At the derived from G₀W₀@r²SCAN level, tungsten(VI) oxytetrabromide (I4) shows a computed absolute offset of the G₀W₀ energy gap E_g from 1.7 eV of 0.61 eV.